{"compound": "Li2TaO3", "space_group": "C2/m", "method": "r2SCAN", "Pugh's ratio B/G": 1.64, "speed of sound (longitudinal) [km/s]": 5.53, "transverse elastic wave velocity vt [km/s]": 3.21, "mean sound velocity vm [km/s]": 3.56, "TD [K]": 500, "glass limit of κ_lat [W m⁻¹ K⁻¹]": 1.5}
{"compound": "Cu2CrF6", "space_group": "Pnnm", "method": "r2SCAN+U", "Pugh's ratio B/G": 2.57, "speed of sound (longitudinal) [km/s]": 4.12, "transverse elastic wave velocity vt [km/s]": 2.09, "mean sound velocity vm [km/s]": 2.34, "TD [K]": 299, "glass limit of κ_lat [W m⁻¹ K⁻¹]": 0.85}
{"compound": "AuSbSe", "space_group": "C2/c", "method": "r2SCAN+rVV10", "Pugh's ratio B/G": 1.70, "speed of sound (longitudinal) [km/s]": 2.87, "transverse elastic wave velocity vt [km/s]": 1.65, "mean sound velocity vm [km/s]": 1.83, "TD [K]": 188, "glass limit of κ_lat [W m⁻¹ K⁻¹]": 0.41}
{"compound": "LaInB12", "space_group": "Fm-3m", "method": "r2SCAN", "remark": "metallic, and in good metals electrons carry most of the heat", "Pugh's ratio B/G": 1.39, "speed of sound (longitudinal) [km/s]": 8.36, "transverse elastic wave velocity vt [km/s]": 5.07, "mean sound velocity vm [km/s]": 5.60, "TD [K]": 760, "glass limit of κ_lat [W m⁻¹ K⁻¹]": 2.1}
{"compound": "Rh3PdGe2", "space_group": "Pmc21", "method": "r2SCAN", "remark": "metallic, and in good metals electrons carry most of the heat", "Pugh's ratio B/G": 3.34, "speed of sound (longitudinal) [km/s]": 5.03, "transverse elastic wave velocity vt [km/s]": 2.33, "mean sound velocity vm [km/s]": 2.62, "TD [K]": 323, "glass limit of κ_lat [W m⁻¹ K⁻¹]": 0.92}
{"compound": "YTiNi2", "space_group": "P4/mmm", "method": "r2SCAN", "remark": "metallic, and in good metals electrons carry most of the heat", "Pugh's ratio B/G": 2.68, "speed of sound (longitudinal) [km/s]": 5.23, "transverse elastic wave velocity vt [km/s]": 2.61, "mean sound velocity vm [km/s]": 2.93, "TD [K]": 346, "glass limit of κ_lat [W m⁻¹ K⁻¹]": 0.91}
{"compound": "Sr3LaB24", "space_group": "Cmmm", "method": "r2SCAN", "remark": "metallic, and in good metals electrons carry most of the heat", "Pugh's ratio B/G": 1.29, "speed of sound (longitudinal) [km/s]": 9.33, "transverse elastic wave velocity vt [km/s]": 5.77, "mean sound velocity vm [km/s]": 6.36, "TD [K]": 868, "glass limit of κ_lat [W m⁻¹ K⁻¹]": 2.4}
{"compound": "Sr2CuAgSb2", "space_group": "P-6m2", "method": "r2SCAN+rVV10", "Pugh's ratio B/G": 1.49, "speed of sound (longitudinal) [km/s]": 4.04, "transverse elastic wave velocity vt [km/s]": 2.40, "mean sound velocity vm [km/s]": 2.66, "TD [K]": 264, "glass limit of κ_lat [W m⁻¹ K⁻¹]": 0.55}
{"compound": "Cd2OS", "space_group": "Cmc21", "method": "r2SCAN", "Pugh's ratio B/G": 5.03, "speed of sound (longitudinal) [km/s]": 4.12, "transverse elastic wave velocity vt [km/s]": 1.63, "mean sound velocity vm [km/s]": 1.85, "TD [K]": 206, "glass limit of κ_lat [W m⁻¹ K⁻¹]": 0.58}
{"compound": "C2H3N3O4SZn", "space_group": "P-1", "method": "r2SCAN+rVV10", "Pugh's ratio B/G": 2.36, "speed of sound (longitudinal) [km/s]": 4.18, "transverse elastic wave velocity vt [km/s]": 2.17, "mean sound velocity vm [km/s]": 2.43, "TD [K]": 332, "glass limit of κ_lat [W m⁻¹ K⁻¹]": 0.99}
{"compound": "La8Rh5Ir", "space_group": "I-4", "method": "r2SCAN", "remark": "metallic, and in good metals electrons carry most of the heat", "Pugh's ratio B/G": 3.47, "speed of sound (longitudinal) [km/s]": 3.23, "transverse elastic wave velocity vt [km/s]": 1.47, "mean sound velocity vm [km/s]": 1.66, "TD [K]": 167, "glass limit of κ_lat [W m⁻¹ K⁻¹]": 0.39}
{"compound": "Cu3Au2Si", "space_group": "Cm", "method": "r2SCAN", "remark": "metallic, and in good metals electrons carry most of the heat", "Pugh's ratio B/G": 4.85, "speed of sound (longitudinal) [km/s]": 3.83, "transverse elastic wave velocity vt [km/s]": 1.54, "mean sound velocity vm [km/s]": 1.75, "TD [K]": 215, "glass limit of κ_lat [W m⁻¹ K⁻¹]": 0.66}
{"compound": "Ag2Hg7P8I6", "space_group": "C2/m", "method": "r2SCAN+rVV10", "Pugh's ratio B/G": 2.69, "speed of sound (longitudinal) [km/s]": 3.32, "transverse elastic wave velocity vt [km/s]": 1.65, "mean sound velocity vm [km/s]": 1.86, "TD [K]": 187, "glass limit of κ_lat [W m⁻¹ K⁻¹]": 0.42}
{"compound": "SrCa2YRh", "space_group": "P4/mmm", "method": "r2SCAN", "remark": "metallic, and in good metals electrons carry most of the heat", "Pugh's ratio B/G": 1.90, "speed of sound (longitudinal) [km/s]": 4.13, "transverse elastic wave velocity vt [km/s]": 2.30, "mean sound velocity vm [km/s]": 2.56, "TD [K]": 233, "glass limit of κ_lat [W m⁻¹ K⁻¹]": 0.45}
{"compound": "SbF5 (antimony(V) fluoride)", "space_group": "C2/c", "method": "r2SCAN+rVV10", "Pugh's ratio B/G": 1.34, "speed of sound (longitudinal) [km/s]": 3.14, "transverse elastic wave velocity vt [km/s]": 1.92, "mean sound velocity vm [km/s]": 2.12, "TD [K]": 266, "glass limit of κ_lat [W m⁻¹ K⁻¹]": 0.69}
{"compound": "TiMnGe", "space_group": "P-62m", "method": "r2SCAN", "remark": "metallic, and in good metals electrons carry most of the heat", "Pugh's ratio B/G": 1.52, "speed of sound (longitudinal) [km/s]": 5.81, "transverse elastic wave velocity vt [km/s]": 3.44, "mean sound velocity vm [km/s]": 3.81, "TD [K]": 457, "glass limit of κ_lat [W m⁻¹ K⁻¹]": 1.1}